Computed values

With SCAN+rVV10, we obtain for gamma'-MoC (P63/mmc) a cell volume of 82.84 Å³ and a number of formula units Z of 4.

Calculations on Ba2Pt3CuSn4 (P-4m2) with r2SCAN+D3(BJ)+SOC yield a cell volume of 236.1 Å³ and a number of atoms in the cell of 10.

With PBEsol+D3, we obtain for MgLa2SiSe6 (R-3) a cell volume (hexagonal axes, Z = 3) of 709.9 Å³.

Calculations on MgSO4 (I-4) with GGA-PBEsol yield a cell volume of 208.0 Å³, a number of formula units Z of 2 and a volume per atom of 17.33 Å³.